Computed values

When the (010) surface of Sc₂Ge₂Se₅ (Cm) (10.9 Å film) is calculated with HISS, the E_vac − E_CBM is 3.21 eV.

When the (112) surface of Hf₃GeO₈ (I-42m) (O-terminated, with O and 2 O beneath, from the bulk band edges) is calculated with DFT-r2SCAN, the E_vac − E_CBM is 2.33 eV.